DFT results

At the HSE06+SOC level, holes in Sr3GeN3 (R-3) shows a Seebeck coefficient at 900 K (doping 1e+18 per cm³) of 100 μV/K, a Seebeck coefficient at 900 K (doping 1e+19 per cm³) of 478 μV/K, a Seebeck coefficient at 900 K (doping 1e+20 per cm³) of 319 μV/K and a Seebeck coefficient at 900 K (doping 1e+21 per cm³) of 129 μV/K.